Computed values

[MACE-MPA-0 (machine-learned potential)] Ca₂Ir₃Pb intermetallic (R3̄m): volume = 20.0 Å³/atom
[r2SCAN+U] calcium nickel neptunium oxide (CaNiNpO₆) (C2/c): computed least direct gap = 1.05 eV, computed band gap with spin-orbit coupling = 0.79 eV
[Eliashberg theory (on r2SCAN's linear response, with PBEsol's spin-orbit correction)] tetragonal WSi2 (I4/mmm): Sommerfeld coefficient γ in r2SCAN, with any correction for spin-orbit coupling = 0.48 mJ/(mol K²), superconducting temperature by anisotropic Eliashberg theory in r2SCAN, with any correction for spin-orbit coupling = 0.0 K, electron-phonon coupling λ = 0.08, superconducting temperature by isotropic Eliashberg theory = 0.0 K, product of λ and the phonons' mean square energy in r2SCAN, with any correction for spin-orbit coupling = 80 meV², logarithmic mean energy of the phonons that couple in r2SCAN, with any correction for spin-orbit coupling = 24.5 meV
[HSE06 + spin-orbit coupling] barium zirconium titanium oxide (Ba₃Zr₂TiO₉) (P3̄m1), conduction electrons: Seebeck coefficient at 300 K (doping 1e+18 per cm³) = -581 μV/K, Seebeck coefficient at 300 K (doping 1e+19 per cm³) = -385 μV/K, Seebeck coefficient at 300 K (doping 1e+20 per cm³) = -201 μV/K, Seebeck coefficient at 300 K (doping 1e+21 per cm³) = -74 μV/K
[r2SCAN+U+rVV10] copper manganese bromide (CuMn₂Br₅) (Cm): distance to the next valence band of its spin = 0.00 eV
[r2SCAN+rVV10] barium strontium tin selenide (Ba₂SrSnSe₄) (P2/m): mean Bader basin volume (Ba) = 27.8 Å³, mean Bader basin volume (Sr) = 19.8 Å³, mean Bader basin volume (Sn) = 25.9 Å³, mean Bader basin volume (Se) = 39.5 Å³
[r2SCAN+rVV10 with HSE06 band edges] zirconium tin fluoride (ZrSnF₆) (P2/c), fluorine vacancy (VF), Wyckoff site 4g, x = 0.11, y = 0.2, z = 0.03 (remark: further charges may be stable): unpaired electrons (charge +1) = 0.00, unpaired electrons (charge 0) = 1, unpaired electrons (charge -1) = 0.00
[PBEsol] LiSm₂Ni₂ intermetallic (P4/mbm): energy of formation = -0.22 eV/atom
[r2SCAN+rVV10] KThCl5 (C2/c): nearest neighbours (Th–Cl) = 2.63 Å, nearest neighbours (K–Cl) = 3.12 Å
[r2SCAN] B2 Ir1 O6 Rh1 (R3̄): bulk over shear modulus = 2.08, longitudinal sound speed = 7.19 km/s, transverse sound speed = 3.89 km/s, mean sound speed = 4.34 km/s, Debye temperature = 619 K, minimum lattice thermal conductivity = 1.9 W/(m K)
[PBEsol+D3] CdCl2-type MgCl₂, +3.6% [11̄00]/[112̄0] shear strain: lowest optical phonon at the zone centre (negative if imaginary) = 160.2 cm⁻¹
[r2SCAN+rVV10 shifted to the HSE06 gap] F4 H4 N1 Sc1 (Pnma): refractive index at long wavelengths = 1.43, electronic permittivity = 2.05, refractive index at 589 nm = 1.44, birefringence at long wavelengths = 0.028, birefringence at 589 nm = 0.029, Abbe number = 86